Compound	Space group	Theory	Result
LaRuSn3	No. 107	r²SCAN	DOS(E_F) (with SOC) 0.40 per eV per atom
SrLa3Bi4	No. 13	r²SCAN+rVV10	DOS(E_F) (with SOC) 0.42 per eV per atom
TmBi	Fm-3m	r²SCAN+rVV10	DOS(E_F) (with SOC) 0.14 per eV per atom
Ca3RhAu2	No. 62	r²SCAN	DOS(E_F) (with SOC) 0.48 per eV per atom
AgAu3Zn2	Cmmm	r²SCAN	DOS(E_F) (with SOC) 0.25 per eV per atom
FeNi4Pt7	No. 2	r²SCAN	DOS(E_F) (with SOC) 0.87 per eV per atom; cohesive energy per atom with spin-orbit coupling (SOC) 5.04 eV per atom
Fe2RhPt3	No. 65	r²SCAN	DOS(E_F) (with SOC) 0.71 per eV per atom; cohesive energy per atom with spin-orbit coupling (SOC) 5.26 eV per atom
Sc2AuAl3	No. 25	r²SCAN	DOS(E_F) (with SOC) 0.56 per eV per atom
La3Pt4Ga7	No. 12	r²SCAN	DOS(E_F) (with SOC) 0.48 per eV per atom
Pt2HfGe	Cmcm	r²SCAN	DOS(E_F) (with SOC) 0.41 per eV per atom
Pt4Zn3Ga	No. 139	r²SCAN	DOS(E_F) (with SOC) 0.20 per eV per atom
SrLa2YIr	No. 123	r²SCAN	DOS(E_F) (with SOC) 0.96 per eV per atom
FrPdPo	C2/m	r²SCAN+rVV10	DOS(E_F) (with SOC) 0.42 per eV per atom
YbPd5Ga2	No. 139	r²SCAN	DOS(E_F) (with SOC) 0.92 per eV per atom
Mn3VTe8	No. 166	r²SCAN+rVV10	DOS(E_F) (with SOC) 0.40 per eV per atom
Zr3Ir2PdZn3	No. 189	r²SCAN	DOS(E_F) (with SOC) 0.57 per eV per atom
Sc2Ir2Ga3Al	No. 8	r²SCAN	DOS(E_F) (with SOC) 0.55 per eV per atom
Zr6CrBi2	No. 189	r²SCAN	DOS(E_F) (with SOC) 0.66 per eV per atom
Y5GeBi4	I4/m	r²SCAN+rVV10	DOS(E_F) (with SOC) 0.23 per eV per atom
TaFeIr2	No. 123	r²SCAN	DOS(E_F) (with SOC) 0.39 per eV per atom; cohesive energy per atom with spin-orbit coupling (SOC) 6.75 eV per atom
RhPdPt4	Fddd	r²SCAN	DOS(E_F) (with SOC) 1.52 per eV per atom
Sr2MgReN4	No. 11	r²SCAN	DOS(E_F) (with SOC) 0.16 per eV per atom
YPt2Ga2	P4/nmm	r²SCAN	DOS(E_F) (with SOC) 0.46 per eV per atom
Ti3CBi	Cmcm	r²SCAN	DOS(E_F) (with SOC) 0.58 per eV per atom
Zr3Ti3GaSb2	P-62m	r²SCAN	DOS(E_F) (with SOC) 0.27 per eV per atom
Sc3Mg3Pt2	P-62m	r²SCAN	DOS(E_F) (with SOC) 0.65 per eV per atom; cohesive energy per atom with spin-orbit coupling (SOC) 4.15 eV per atom
Hf4AuSi4	No. 12	r²SCAN	DOS(E_F) (with SOC) 0.38 per eV per atom
Ag2HgSnTe4	No. 121	r²SCAN+rVV10	DOS(E_F) (with SOC) 0.007 per eV per atom
Mg4Rh5Sn	P4/mmm	r²SCAN	DOS(E_F) (with SOC) 0.32 per eV per atom
BaAu3In3	No. 59	r²SCAN	DOS(E_F) (with SOC) 0.39 per eV per atom
Hg4ZnTe5	No. 160	r²SCAN+rVV10	DOS(E_F) (with SOC) 0.00 per eV per atom
Th2AlSi2	No. 71	r²SCAN	DOS(E_F) (with SOC) 0.49 per eV per atom